First-principles data

r²SCAN predicts that the silicon–gallium complex (Si$_{Al}$–Ga$_{Al}$) in wurtzite aluminum nitride (space group P6$_{3}$mc) has a transition level above valence band (+1/-1) of 4.83 eV.
r²SCAN predicts that CaRuRhSi2 (space group I-4m2) has a shear modulus of 78.7 GPa and a Young's modulus of 196 GPa.
r²SCAN gives MgCd$_{2}$S$_{3}$ (space group P-3m1) (remark: without LO-TO splitting) a top optical phonon of 323 cm⁻¹.
r2SCAN+rVV10 predicts that NaIrH$_{2}$Cl$_{8}$ (space group C2/m) has an energy above hull of 18 meV/atom, a cohesive energy of 2.84 eV/atom, a density of 3.14 g/cm³ and a formation energy with spin-orbit coupling of -0.866 eV/atom.
r²SCAN predicts that Ba2LiAuAs2 (space group P-6m2) (-2% biaxial strain in the (10-10) plane) has a lowest optical phonon at the zone centre (negative if imaginary) of 66.06 cm⁻¹.
r²SCAN predicts that La$_{5}$Cu$_{5}$O$_{13}$ (space group P4/m) (remark: has imaginary modes) has a most imaginary phonon frequency of -85 cm-1.
r²SCAN gives Cd(IO3)F (space group P212121) an energy above hull of 0.0 meV/atom, a cohesive energy of 3.04 eV/atom, a density of 5.75 g/cm³ and a formation energy with spin-orbit coupling of -1.078 eV/atom.
r²SCAN gives PdHf$_{2}$O$_{5}$ (space group P2$_{1}$/c) a volume of 11.9 Å³ per atom.
r²SCAN predicts that Mg12RhCu6 (space group Im-3) has a field gradient Vzz (Mg) of 1.32 ×10²¹ V/m², a field gradient's asymmetry (Mg) of 0.93, a quadrupole coupling size (Mg) of 6.34 MHz, a highest NQR line (Mg) of 1.70 MHz, a field gradient Vzz (Rh) of 0.00 ×10²¹ V/m² and a field gradient Vzz (Cu) of 1.37 ×10²¹ V/m².
r²SCAN gives CaYAgAu (space group F-43m) a states at Fermi level with spin-orbit coupling of 0.69 per eV per atom.
r2SCAN+rVV10 gives tetragonal BaNb$_{7}$O$_{9}$(001) on top of hexagonal InN(11-20) a shortest distance across of 2.22 Å and an interface dipole of -1.09 eV.
r²SCAN gives U$_{3}$Pd$_{20}$Si$_{6}$ (space group Fm-3m) a mean Bader charge (U) of 1.72 e, a mean Bader charge (Pd) of -0.51 e and a mean Bader charge (Si) of 0.82 e.
PBEsol gives Fe$_{2}$NiPtGe$_{8}$ (space group Immm) (on the lattice of Fe2CoNiGe8) a net moment of 0.13 μB per atom.
rev-vdW-DF2 predicts that Nb2TeSe5 (space group Pm) has a volume of 22.3 Å³ per atom.
MACE-MPA-0 (machine-learned potential) predicts that Fe$_{5}$PtCoNi$_{3}$ (space group P4mm) (-1.6% biaxial strain in the (001) plane) has an energy relative to the unstrained cell of 3.308 meV/atom and a mean in-plane stress, positive in tension of -2.859 GPa.
r²SCAN gives ZnBeO$_{2}$ (space group Pna2$_{1}$) (temperature: 300) a lattice thermal conductivity in its best direction at 300 K by the Boltzmann equation in r2SCAN of 24.23 W/(m K), a mean lattice thermal conductivity with one isotope of each element at 300 K by the Boltzmann equation in r2SCAN of 24.14 W/(m K), a share of the heat-carrying phonons' scattering that is by four-phonon collisions at 300 K by the Boltzmann equation in r2SCAN of 4.0 %, a free path beyond which half of the heat is carried at 300 K by the Boltzmann equation in r2SCAN of 193.9 nm, a lattice thermal conductivity along a at 300 K by the Boltzmann equation in r2SCAN of 20.71 W/(m K) and a lattice thermal conductivity along b at 300 K by the Boltzmann equation in r2SCAN of 24.00 W/(m K).